DFT results

DFT-HSE06 predicts that Br₂Cl₂Cs₂Pt (No. 25) (-3% biaxial strain in (001), no Poisson relaxation) has a computed smallest direct gap of 3.333 eV, an energy relative to the unstrained cell of 6.036 meV/atom and a mean in-plane stress, positive in tension of -0.852 GPa.
DFT (LDA) gives LaAlWO6 (P312) a computed smallest direct gap of 3.045 eV.
HLE16 predicts that ordered Cd₂Si₀.₅Ge₀.₅O₄ (No. 216) has a computed smallest direct gap of 1.994 eV.
DFT-HSE06 predicts that Ga₂Se₂Te (No. 109) has a computed smallest direct gap of 2.696 eV.
GLLB-SC gives CsTe₄TlY₂ (No. 187) a computed smallest direct gap of 3.216 eV.
evGW0@r²SCAN gives La2TaNbO8 (C2) (+1.6% biaxial strain in the (100) plane) a computed smallest direct gap of 6.217 eV.
DD-r²SCANH gives Sr2TeSeV4O16 (C2/m) a computed smallest direct gap of 2.966 eV.
B3PW91 predicts that bismuthinite (Bi2S3) (Pnma) has a computed smallest direct gap of 2.480 eV. Experimentally, Bi2S3 (Pnma) has a smallest direct gap of 1.7 eV (electrodeposited film).
DFT-HSE06 predicts that zinc-blende MgSe (No. 216) (biaxial ε∥ = +2%, (110) plane) has a computed smallest direct gap of 3.388 eV. Experiment gives unstrained MgSe (zincblende, F-43m) a band gap of 4.0 eV.
DFT-r2SCAN predicts that Hg₂SnTe₅Zn₂ (No. 160) has a computed smallest direct gap of 0.395 eV.
HSE12 predicts that ordered In₀.₂Sc₀.₂Al₀.₆N (No. 160) (uniaxial [0001] strain of +1.2%) has a computed smallest direct gap of 3.036 eV, an energy relative to the unstrained cell of 1.906 meV/atom and a uniaxial stress, positive in tension of 4.222 GPa.
HISS gives ordered Cd₀.₅Mg₀.₅S₀.₅Se₀.₅ (No. 156) a computed smallest direct gap of 2.715 eV.